compound  space group  system  functional  remark  result
TaRh$_3$Al$_2$  P4/mmm, no. 123  -  PBEsol + SOC  -  total e–ph coupling constant 0.27; percentage of the electron-phonon coupling constant λ from the three lowest branches 66 %; superconducting transition temperature 0.00 K; anisotropic T$_c$ 0.25 K; γ (with electron-phonon mass enhancement) 5.6 mJ/(K² mol of formula units); sum of the spin-up and spin-down DOS at the Fermi energy 0.31 per eV per atom
BaCa4Co2N4  P4/ncc  at 300 K  DFT-r2SCAN  -  median free path ℓ of the phonons that carry heat 34 nm; median heat-carrier speed 2.7 km s⁻¹; median lifetime of heat-carrying phonons 14 ps
CaRuVO₆  P3̄1c, no. 163  -  DFT-r2SCAN  -  distance to the convex hull 67 meV per atom; cohesive energy 5.52 eV atom⁻¹; mass density 4.35 g/cm3
CsAgPmCl$_5$  C2/c, no. 15  -  r2SCAN+rVV10  -  electron density-of-states effective mass 0.73 m_e; effective density of states in the conduction band at 300 K 1.6e+19 cm⁻³; ΔE to next CB 0.45 eV; effective mass of holes 2.6 m_e; hole DOS mass m$_{dh}$ 2.2 m_e; effective density of states in the valence band at 300 K 8.4e+19 cm⁻³
Ca$_5$Au$_2$Cd  I4/mcm, no. 140  -  DFT-r2SCAN  -  absorptive part of the interband relative permittivity at 0.5 eV 83; absorptive part of the interband relative permittivity at 0.75 eV 46; absorptive part of the interband relative permittivity at 1 eV 35; absorptive part of the interband relative permittivity at 1.25 eV 26; absorptive part of the interband relative permittivity at 1.5 eV 16; absorptive part of the interband relative permittivity at 2 eV 9.3
TaV2C2  Fddd  -  DFT-r2SCAN  -  mass density 9.07 g/cm3; ΔE vs. competing phases 76 meV per atom; cohesive energy 7.09 eV atom⁻¹; D(E$_F$) 0.57 per eV per atom
ZrPt$_2$Ga  P6$_3$/mmc, no. 194  -  PET-MAD-S 1.6 (machine-learned potential)  -  elastic modulus C$_{44}$ 60.62 GPa; ν$_{VRH}$ 0.329; polycrystalline longitudinal elastic wave velocity v$_l$ 4.447 km s⁻¹; polycrystalline transverse sound velocity 2.245 km s⁻¹; Debye temperature from elastic wave velocities 289.9 K
P6$_3$/mmc MnTe(0001)/F$\bar{4}$3m GaAs(111)B interface  -  -  r2SCAN+rVV10 with HSE06 band edges  -  valence band offset (MnTe relative to GaAs) -0.745 eV; conduction band offset (MnTe relative to GaAs) -0.986 eV
TaV$_5$C$_3$  C2/m, no. 12  -  DFT-r2SCAN  -  cell volume per atom 11.6 A^3/atom
Cr$_2$Ru  Fd$\bar{3}$m, no. 227  -  DFT-PBEsol  -  bulk modulus B$_0$ 295 GPa
Sn2Te5  C2/m  -  r2SCAN+rVV10  -  shear modulus of elasticity 11 GPa; Young's modulus 29 GPa
IrZn$_4$  C2/c, no. 15  -  DFT-r2SCAN  -  plasma frequency ω$_p$ 3.85 eV; Fermi-surface rms average of v$_F$ 4.74 ×10⁵ m/s; λ × ρ$_0$ 17.5 ×10⁻¹⁶ Ω m²; minimum plasma frequency 3.46 eV; maximum plasma energy ħω_p 4.18 eV; product of resistivity and electron mean free path along the most favourable axis 15.4 ×10⁻¹⁶ Ω m²
YInI6  C2  -  r2SCAN+rVV10  -  In–I nearest-neighbor distance 2.93 Å; Y–I nearest-neighbor distance 3.02 Å
Ti$_2$Pt$_2$InBi  I$\bar{4}$2d, no. 122  -  DFT-r2SCAN  -  effective mass of electrons 1.30 m_e
ZnTaO3  P-1  electrons  r2SCAN + SOC  -  thermopower at 300 K for a doping level of 1e+18 cm⁻³ -498 μV/K; thermopower at 300 K for a doping level of 1e+19 cm⁻³ -301 μV/K; thermopower at 300 K for a doping level of 1e+20 cm⁻³ -124 μV/K; thermopower at 300 K for a doping level of 1e+21 cm⁻³ -45 μV/K
amorphous In58Si25Mg17 oxide  -  -  DFT-r2SCAN  a learned potential made the glass  zero-frequency dielectric constant 10.970